Cd4Li14O9 in C2/m; a calculation of effective masses (r2SCAN on HSE06's structure, without spin-orbit coupling); hole mass in the lightest direction: 0.26 mₑ; holes' distance to the next band at their edge: 2.96 eV; electrons' least distance to the next band, among the states near their edge: 1.35 eV; holes' least distance to the next band, among the states near their edge: 2.58 eV; distance from the electrons' edge to the other spin's: 0.00 eV; distance from the holes' edge to the other spin's: 0.00 eV
Ni2Mg2LiSb2 in I-42d; r²SCAN; density: 5.96 g/cm³; energy above competing phases: 44 meV/atom; cohesive energy: 3.22 eV/atom; states at Fermi level: 0.26 per eV per atom